| Formula | Functional | Hole barrier from the first layer into the second [eV] | Calculated first layer's gap [eV] | Calculated second layer's gap [eV] |
|---|---|---|---|---|
| In0.5Ga0.5As0.0625P0.9375/Zn0.6875Cd0.3125S0.625Se0.375 heterostructure, (110) orientation, at the in-plane lattice constant of Ge | HSE06 + spin-orbit coupling | 0.774 | 1.863 | 2.335 |